Crystal; Space group; Functional; Result
C6H6AgN3O5; P-1; r²SCAN+rVV10; "NN N–H separation 1.01 Å; NN C–H separation 1.08 Å; NN O–N separation 1.25 Å; NN C–O separation 1.26 Å; NN C–N separation 1.32 Å; nearest-neighbour C–C distance 1.37 Å"
BaSr2Cu3O6; P4/mmm; r2SCAN; "NN Cu–O separation 1.76 Å; NN Sr–O separation 2.61 Å; NN Ba–O separation 2.74 Å"
Ba2CrO5; C2/m; r2SCAN; "NN Cr–O separation 1.63 Å; NN Ba–O separation 2.42 Å"
K2NaCu2Cl6; C2/m; r²SCAN+rVV10; "NN Cu–Cl separation 2.17 Å; NN Na–Cl separation 2.73 Å; NN K–Cl separation 3.11 Å"
diopside-type CaMgGe2O6; -; r2SCAN; "NN Ge–O separation 1.71 Å; NN Mg–O separation 2.06 Å; NN Ca–O separation 2.36 Å"
CaFeGa4; Pmma; r2SCAN; "NN Fe–Ga separation 2.34 Å; NN Ca–Ga separation 2.99 Å"
LaGaSe2; Pm; r²SCAN+rVV10; "NN Ga–Se separation 2.47 Å; NN La–Se separation 3.07 Å"
Y4ScSe7; Cm; r²SCAN+rVV10; "NN Sc–Se separation 2.67 Å; NN Y–Se separation 2.79 Å"
Fe3Sn2; Pnma; r2SCAN; "nearest-neighbour Fe–Fe distance 2.50 Å; NN Fe–Sn separation 2.62 Å"
Sr8Ca; I4/mmm; r2SCAN; "nearest-neighbour Sr–Sr distance 4.22 Å; NN Sr–Ca separation 4.24 Å"
MgCoIn; Pmmm; r2SCAN; "NN Co–In separation 2.61 Å; NN Mg–Co separation 2.70 Å"
LiI2Br; P1; r²SCAN+rVV10; "NN Li–Br separation 2.52 Å; nearest-neighbour I–I distance 2.76 Å"
Ba3InGaSn2; Imm2; r2SCAN; "NN In–Ga separation 2.61 Å; NN Ga–Sn separation 2.78 Å; NN In–Sn separation 2.89 Å; NN Ba–Ga separation 3.57 Å; NN Ba–Sn separation 3.63 Å; NN Ba–In separation 3.69 Å"
C8H3NOS2; P2_1/c; r²SCAN+rVV10; "NN C–H separation 1.08 Å; NN C–N separation 1.16 Å; NN C–O separation 1.20 Å; nearest-neighbour C–C distance 1.39 Å; NN C–S separation 1.73 Å"
CaAc2IrO6; P21/c; r2SCAN; "NN Ir–O separation 2.01 Å; NN Ca–O separation 2.25 Å; NN Ac–O separation 2.50 Å"
Ba2Pt4InSn; P-3m1; r2SCAN; "NN Pt–In separation 2.71 Å; NN Pt–Sn separation 2.72 Å; NN Ba–Pt separation 3.25 Å"
Ni2MnGe; Cmcm; r2SCAN; "NN Ni–Ge separation 2.34 Å; NN Ni–Mn separation 2.58 Å"
Tl2PbCuF6; P-1; r2SCAN; "NN Cu–F separation 1.91 Å; NN Pb–F separation 2.43 Å; NN Tl–F separation 2.66 Å"
C12H28N2O4Pd; P-1; r²SCAN+rVV10; "NN N–H separation 1.03 Å; NN H–C separation 1.09 Å; NN C–O separation 1.24 Å; NN Pd–O separation 2.02 Å"
KBi(SO4)2; R32; r2SCAN; "NN S–O separation 1.45 Å; NN Bi–O separation 2.37 Å; NN K–O separation 2.94 Å"
Rb2K2HgBi2; R-3m; r²SCAN+rVV10; "NN Hg–Bi separation 2.74 Å; NN K–Bi separation 3.52 Å; NN Rb–Bi separation 3.81 Å"
Y3TiFe8; R3m; r2SCAN; "nearest-neighbour Fe–Fe distance 2.51 Å; NN Ti–Fe separation 2.92 Å; NN Y–Fe separation 2.92 Å"
Hf2TiNi3; Pmmn; r2SCAN; "NN Ti–Ni separation 2.44 Å; NN Hf–Ni separation 2.64 Å"
CaLaPdAu; Amm2; r2SCAN; "NN Pd–Au separation 2.94 Å; NN La–Pd separation 3.07 Å; NN Ca–Au separation 3.08 Å"